Computed values

PBE predicts that AgAsSe2 (No. 156) has a volume of the unit cell of 111.4 Å³ and a number of formula units Z of 1.
MS-PBEl gives GaZr4C2P (No. 187) a volume of the unit cell of 131.3 Å³, a number of formula units Z of 1 and a volume per atom of 16.41 Å³.
r²SCAN+rVV10 predicts that disulfur dichloride (SCl) (No. 41) has a volume of the unit cell (Z = 8) of 423.5 Å³.
r2SCAN predicts that BiGa4Sb3 (No. 121) has a volume of the unit cell (Z = 2) of 473.9 Å³.
r²SCAN+rVV10+SOC predicts that Re4S3Se5 (P3m1) has a volume of the unit cell (12 atoms) of 234.5 Å³.
PBE gives NbAl2NaO6 (No. 99) a volume of the unit cell (Z = 1) of 127.9 Å³.
r²SCAN+rVV10 predicts that Zn3BaSb3 (No. 148) has a volume of the unit cell (hexagonal axes) of 1225 Å³, a number of atoms in the cell of 42 and a volume per atom of 29.17 Å³.
r2SCAN gives HgCuTeBr (No. 51) a volume of the unit cell of 462.7 Å³ and a number of formula units Z of 4.
PBEsol predicts that TaRuVO6 (No. 102) has a volume of the unit cell (Z = 2) of 189.5 Å³.
r2SCAN gives Zr7HfSi4 (No. 38) a volume of the unit cell of 463.1 Å³, a number of formula units Z of 2 and a volume per atom of 19.29 Å³.
PBEsol gives Mg2OS (No. 59) a volume of the unit cell of 110.2 Å³ and a number of atoms in the cell of 8.
r2SCAN predicts that TaTl3S4 (No. 31) has a volume of the unit cell (16 atoms) of 525.0 Å³.
r²SCAN+SOC gives SrLaAsS (R3m) a volume of the unit cell (hexagonal axes) of 348.8 Å³ and a number of atoms in the cell of 12.
r2SCAN gives Ti3Mo2 (I4/mmm) a volume of the unit cell of 162.0 Å³ and a number of formula units Z of 2.
MS-PBEl predicts that Rb2TiWN4 (I-4) has a volume of the unit cell of 309.5 Å³ and a number of atoms in the cell of 16.
PET-OMat-S (machine-learned potential) predicts that Ni7CoSi3Ge (No. 6) has a volume of the unit cell (12 atoms) of 133.8 Å³ and a volume per atom of 11.15 Å³.